{"formula": "RbInMo2O8", "sg": "P-3m1", "xc": "r2SCAN meta-GGA", "elastic tensor component C11 [GPa]": 84.3, "elastic tensor component C12 [GPa]": 39.0, "elastic tensor component C13 [GPa]": 14.4, "elastic tensor component C33 [GPa]": 31.6, "elastic tensor component C44 [GPa]": 14.2, "elastic tensor component C14 [GPa]": 3.7}
{"formula": "Sc3Ir4Ga", "sg": "Pmmm", "xc": "r2SCAN meta-GGA", "elastic tensor component C44 [GPa]": 93.1, "elastic tensor component C55 [GPa]": 102, "elastic tensor component C66 [GPa]": 95.7}
{"formula": "Cu2CdSnTe2S2", "sg": "Fmm2", "xc": "r2SCAN+rVV10", "elastic tensor component C44 [GPa]": 28.5, "elastic tensor component C55 [GPa]": 24.9, "elastic tensor component C66 [GPa]": 12.0}
{"formula": "KCdSb", "sg": "P4/nmm", "xc": "r2SCAN+rVV10", "elastic tensor component C11 [GPa]": 58.9, "elastic tensor component C12 [GPa]": 11.4, "elastic tensor component C13 [GPa]": 16.3, "elastic tensor component C33 [GPa]": 42.1, "elastic tensor component C44 [GPa]": 9.9, "elastic tensor component C66 [GPa]": 17.0}
{"formula": "LaYAl2", "sg": "Fm-3m", "xc": "r2SCAN meta-GGA", "elastic tensor component C11 [GPa]": 78.3, "elastic tensor component C12 [GPa]": 47.1, "elastic tensor component C44 [GPa]": 62.8}
{"formula": "Mg8V5O16", "sg": "P1", "xc": "r2SCAN+U", "elastic tensor component C24 [GPa]": 15.0, "elastic tensor component C25 [GPa]": -2.7, "elastic tensor component C26 [GPa]": 4.4, "elastic tensor component C34 [GPa]": 5.6, "elastic tensor component C35 [GPa]": -0.6, "elastic tensor component C36 [GPa]": -4.8}
{"formula": "Mg2InMoO6", "sg": "P1", "xc": "r2SCAN+U", "elastic tensor component C45 [GPa]": 1.5, "elastic tensor component C46 [GPa]": -1.6, "elastic tensor component C56 [GPa]": 7.4}
{"formula": "ordered TaSe0.5S1.5", "sg": "P-6m2", "xc": "r2SCAN+rVV10", "elastic tensor component C11 [GPa]": 196, "elastic tensor component C12 [GPa]": 61.8, "elastic tensor component C13 [GPa]": 8.1, "elastic tensor component C33 [GPa]": 51.1, "elastic tensor component C44 [GPa]": 9.6}
{"formula": "Ca3Ni4Ga2", "sg": "C2/m", "xc": "r2SCAN meta-GGA", "elastic tensor component C44 [GPa]": 41.6, "elastic tensor component C55 [GPa]": 20.2, "elastic tensor component C66 [GPa]": 24.6, "elastic tensor component C15 [GPa]": -5.4, "elastic tensor component C25 [GPa]": 6.0, "elastic tensor component C35 [GPa]": 7.8}
{"formula": "Mo2N", "sg": "Pmmn", "xc": "r2SCAN meta-GGA", "elastic tensor component C11 [GPa]": 493, "elastic tensor component C12 [GPa]": 165, "elastic tensor component C13 [GPa]": 226, "elastic tensor component C22 [GPa]": 708, "elastic tensor component C23 [GPa]": 179, "elastic tensor component C33 [GPa]": 581}
{"formula": "Rh6Al5Si", "sg": "Immm", "xc": "r2SCAN meta-GGA", "elastic tensor component C44 [GPa]": 116, "elastic tensor component C55 [GPa]": 139, "elastic tensor component C66 [GPa]": 115}
{"formula": "Mg8AgZn2", "sg": "C2/m", "xc": "r2SCAN meta-GGA", "elastic tensor component C44 [GPa]": 34.7, "elastic tensor component C55 [GPa]": 15.7, "elastic tensor component C66 [GPa]": 28.3, "elastic tensor component C15 [GPa]": -9.8, "elastic tensor component C25 [GPa]": 1.1, "elastic tensor component C35 [GPa]": 5.0}
{"formula": "Y3Ni2Al7", "sg": "R-3m", "xc": "r2SCAN meta-GGA", "elastic tensor component C11 [GPa]": 184, "elastic tensor component C12 [GPa]": 47.6, "elastic tensor component C13 [GPa]": 56.4, "elastic tensor component C33 [GPa]": 200, "elastic tensor component C44 [GPa]": 78.2, "elastic tensor component C14 [GPa]": -5.0}
{"formula": "CrNi2Ru", "sg": "Pmmn", "xc": "r2SCAN meta-GGA", "elastic tensor component C11 [GPa]": 364, "elastic tensor component C12 [GPa]": 118, "elastic tensor component C13 [GPa]": 113, "elastic tensor component C22 [GPa]": 331, "elastic tensor component C23 [GPa]": 145, "elastic tensor component C33 [GPa]": 373}
{"formula": "SrHgAs2O7", "sg": "P-1", "xc": "r2SCAN meta-GGA", "elastic tensor component C24 [GPa]": 3.3, "elastic tensor component C25 [GPa]": -5.0, "elastic tensor component C26 [GPa]": -7.3, "elastic tensor component C34 [GPa]": 7.3, "elastic tensor component C35 [GPa]": -3.0, "elastic tensor component C36 [GPa]": -0.5}
{"formula": "ordered Zr3In0.75Al0.25", "sg": "P4/mmm", "xc": "r2SCAN meta-GGA", "elastic tensor component C11 [GPa]": 148, "elastic tensor component C12 [GPa]": 76.8, "elastic tensor component C13 [GPa]": 76.9, "elastic tensor component C33 [GPa]": 147, "elastic tensor component C44 [GPa]": 75.8, "elastic tensor component C66 [GPa]": 76.7}
{"formula": "Fe(CO3)2", "sg": "P-3", "xc": "r2SCAN+U+rVV10", "elastic tensor component C15 [GPa]": 3.6}
{"formula": "SrPt4Si12", "sg": "Im-3", "xc": "r2SCAN meta-GGA", "elastic tensor component C11 [GPa]": 174, "elastic tensor component C12 [GPa]": 115, "elastic tensor component C44 [GPa]": 2.7}
{"formula": "Ti3O3N2", "sg": "Cmcm", "xc": "r2SCAN meta-GGA", "elastic tensor component C11 [GPa]": 371, "elastic tensor component C12 [GPa]": 153, "elastic tensor component C13 [GPa]": 154, "elastic tensor component C22 [GPa]": 322, "elastic tensor component C23 [GPa]": 72.6, "elastic tensor component C33 [GPa]": 352}
{"formula": "PdP2S6", "sg": "C2", "xc": "r2SCAN+rVV10", "elastic tensor component C11 [GPa]": 101, "elastic tensor component C12 [GPa]": 27.2, "elastic tensor component C13 [GPa]": 5.3, "elastic tensor component C22 [GPa]": 101, "elastic tensor component C23 [GPa]": 5.7, "elastic tensor component C33 [GPa]": 34.0}
{"formula": "ordered K2.5Li0.5As", "sg": "P63/mmc", "xc": "r2SCAN+rVV10", "remark": "elastically unstable", "elastic tensor component C11 [GPa]": 31.7, "elastic tensor component C12 [GPa]": 15.0, "elastic tensor component C13 [GPa]": 3.2, "elastic tensor component C33 [GPa]": 41.9, "elastic tensor component C44 [GPa]": -0.8}
{"formula": "LaFeO2(O2)", "sg": "P-1", "xc": "r2SCAN+U", "elastic tensor component C45 [GPa]": -15.4, "elastic tensor component C46 [GPa]": 8.5, "elastic tensor component C56 [GPa]": -6.8}
{"formula": "MgCuAuGa", "sg": "F-43m", "xc": "r2SCAN meta-GGA", "elastic tensor component C11 [GPa]": 111, "elastic tensor component C12 [GPa]": 103, "elastic tensor component C44 [GPa]": 48.9}
{"formula": "Ba2BiAlTe5", "sg": "Cmc21", "xc": "r2SCAN+rVV10", "elastic tensor component C44 [GPa]": 11.2, "elastic tensor component C55 [GPa]": 31.6, "elastic tensor component C66 [GPa]": 19.5}